monoclinic sodium magnesium tungsten oxide Na3Mg2WO6 in C2/m
functional: r2SCAN+U
conventional cell volume (Z = 2): 260.9 Å³
volume per atom: 10.87 Å³

trigonal SnGe6C in P3m1
functional: MACE-MPA-0 (machine-learned potential)
unit-cell volume: 175.9 Å³
number of atoms in the cell: 8

orthorhombic KAgPO4 in Pna2_1
functional: DFT-r2SCAN
volume of the conventional unit cell (28 atoms): 421.7 Å³
volume per atom: 15.06 Å³

tetragonal yttrium aluminum nitride YAlN2 in I-42d
functional: DFT-r2SCAN
cell volume V: 204.0 Å³
number of formula units Z: 4

orthorhombic tin(II) oxide in Pmn2_1
functional: DFT (LDA)
cell volume (4 atoms): 69.29 Å³

rhombohedral Ga3Al2N3As2 in R3m
functional: MACE-MPA-0 (machine-learned potential)
volume of the unit cell (hexagonal axes, 30 atoms): 461.6 Å³
volume per atom: 15.39 Å³

tetragonal Nb-V-W compound NbVW6 in P4/mmm
functional: DFT-r2SCAN
unit cell volume (Z = 1): 126.2 Å³

In4AlPAs4 in Imm2
functional: DFT (LDA)
conventional cell volume (20 atoms): 518.1 Å³
volume per atom: 25.91 Å³

tetragonal hafnium titanium oxide Hf3TiO8 in P4/mmm
functional: DFT-PBE
volume of the conventional unit cell: 127.9 Å³
number of formula units Z: 1

monoclinic Fe-Co-Ni compound Fe2Co3Ni in C2/m
functional: DFT-PBEsol
unit-cell volume: 128.4 Å³
number of atoms in the cell: 12
volume per atom: 10.70 Å³

monoclinic Hf3ZrS2Se6 in Pm
functional: r2SCAN+D3(BJ)
unit cell volume: 296.1 Å³
number of atoms in the cell: 12
volume per atom: 24.68 Å³

rhombohedral indium trifluoride in R-3c
functional: r2SCAN+rVV10
conventional cell volume (hexagonal axes): 335.8 Å³
number of formula units Z: 6
volume per atom: 13.99 Å³